Calculated properties

DFT (r2SCAN) predicts that Ca$_2$IrGa$_6$ (C2/m) has a real permittivity ε′ at 633 nm of -2.9 and an imaginary part of the dielectric function at 633 nm of 29.
DFT (r2SCAN) predicts that LaY$_2$In (Immm) has a real permittivity ε′ at 633 nm of -3.4 and an imaginary part of the dielectric function at 633 nm of 20.
DFT (r2SCAN) predicts that Au$_6$Zn (P4/mmm) has a real permittivity ε′ at 633 nm of -15 and an imaginary part of the dielectric function at 633 nm of 7.7.
DFT (r2SCAN) predicts that Ta$_2$RhPt$_6$ (C2/m) has a real permittivity ε′ at 633 nm of 0.92 and an imaginary part of the dielectric function at 633 nm of 28.
DFT (r2SCAN) predicts that Ti$_2$NbIr (P4$_2$/mmc) has a real permittivity ε′ at 633 nm of -5.4 and an imaginary part of the dielectric function at 633 nm of 35.
DFT (r2SCAN) predicts that Sr$_3$LaMg$_4$ (P4/mmm) has a real permittivity ε′ at 633 nm of -4.6 and an imaginary part of the dielectric function at 633 nm of 11.
r2SCAN+rVV10 predicts that Sr3Zn2Sb4 (C2/m) has a real permittivity ε′ at 633 nm of 18 and an imaginary part of the dielectric function at 633 nm of 5.0.
DFT (r2SCAN) predicts that Pt$_5$InSn (P4/mmm) has a real permittivity ε′ at 633 nm of -2.0 and an imaginary part of the dielectric function at 633 nm of 26.
DFT (r2SCAN) predicts that Sc$_2$PtSi (Amm2) has a real permittivity ε′ at 633 nm of -0.46 and an imaginary part of the dielectric function at 633 nm of 21.
DFT (r2SCAN) gives SrPd4In6 (P-6m2) a real permittivity ε′ at 633 nm of -14 and an imaginary part of the dielectric function at 633 nm of 14.
DFT (r2SCAN) predicts that Mg$_2$NbRh$_3$ (P4/mmm) has a real permittivity ε′ at 633 nm of 1.2 and an imaginary part of the dielectric function at 633 nm of 17.
DFT (r2SCAN) predicts that La$_3$Ag$_5$Zn$_6$ (Immm) has a real permittivity ε′ at 633 nm of -12 and an imaginary part of the dielectric function at 633 nm of 17.
r2SCAN+U predicts that brownmillerite-type Ca$_2$MnAlO$_5$ has a real permittivity ε′ at 633 nm of 3.5 and an imaginary part of the dielectric function at 633 nm of 1.5.
DFT (r2SCAN) gives CaRhGa$_6$ (P4/mmm) a real permittivity ε′ at 633 nm of -2.7 and an imaginary part of the dielectric function at 633 nm of 22.
DFT (r2SCAN) gives Mg$_3$Au$_2$In (Pmc2$_1$) a real permittivity ε′ at 633 nm of -21 and an imaginary part of the dielectric function at 633 nm of 15.
DFT (r2SCAN) predicts that V$_2$W$_2$Mo$_5$ (P$\bar{1}$) has a real permittivity ε′ at 633 nm of -1.8 and an imaginary part of the dielectric function at 633 nm of 27.
DFT (r2SCAN) gives Sr$_3$Cu$_2$Ge$_3$ (Cmcm) a real permittivity ε′ at 633 nm of 5.5 and an imaginary part of the dielectric function at 633 nm of 14.
DFT (r2SCAN) gives Au$_6$ZnGa (P$\bar{1}$) a real permittivity ε′ at 633 nm of -23 and an imaginary part of the dielectric function at 633 nm of 17.
DFT (r2SCAN) gives Ti$_3$Ta$_3$Ge$_4$ (Amm2) a real permittivity ε′ at 633 nm of 2.4 and an imaginary part of the dielectric function at 633 nm of 19.
DFT (r2SCAN) predicts that MgZn$_4$Sn (F$\bar{4}$3m) has a real permittivity ε′ at 633 nm of -48 and an imaginary part of the dielectric function at 633 nm of 19.
DFT (r2SCAN) gives Pd$_7$Bi$_2$SbAs$_2$ (I4/mmm) a real permittivity ε′ at 633 nm of -12 and an imaginary part of the dielectric function at 633 nm of 24.
DFT (r2SCAN) gives SrCuGa3 (I4mm) a real permittivity ε′ at 633 nm of -15 and an imaginary part of the dielectric function at 633 nm of 18.
DFT (r2SCAN) predicts that Sr3Zn2 (P4/mbm) has a real permittivity ε′ at 633 nm of -9.8 and an imaginary part of the dielectric function at 633 nm of 7.7.
DFT (r2SCAN) gives LaPtAl (Pbcm) a real permittivity ε′ at 633 nm of -1.8 and an imaginary part of the dielectric function at 633 nm of 19.
r2SCAN+rVV10 predicts that Ba$_6$Bi$_3$O$_2$ (I4/mmm) has a real permittivity ε′ at 633 nm of 8.2 and an imaginary part of the dielectric function at 633 nm of 2.5.
DFT (r2SCAN) gives AuSb$_2$As (R$\bar{3}$m) a real permittivity ε′ at 633 nm of -39 and an imaginary part of the dielectric function at 633 nm of 18.
DFT (r2SCAN) gives Sc$_2$NiPdGa$_4$ (Amm2) a real permittivity ε′ at 633 nm of -0.93 and an imaginary part of the dielectric function at 633 nm of 20.
r2SCAN+rVV10 predicts that Ac$_4$Ir$_2$Se (R$\bar{3}$m) has a real permittivity ε′ at 633 nm of -2.0 and an imaginary part of the dielectric function at 633 nm of 11.
DFT (r2SCAN) gives ScRhCuSi$_2$ (I$\bar{4}$m2) a real permittivity ε′ at 633 nm of -0.07 and an imaginary part of the dielectric function at 633 nm of 14.
DFT (r2SCAN) gives Sr$_2$NiIr$_3$Ga$_4$ (P$\bar{4}$m2) a real permittivity ε′ at 633 nm of -6.4 and an imaginary part of the dielectric function at 633 nm of 21.
DFT (r2SCAN) gives YRuAl5 (P4/mmm) a real permittivity ε′ at 633 nm of -0.60 and an imaginary part of the dielectric function at 633 nm of 17.
DFT (r2SCAN) gives Sc$_4$PNS$_2$ (P2/m) a real permittivity ε′ at 633 nm of 2.7 and an imaginary part of the dielectric function at 633 nm of 4.1.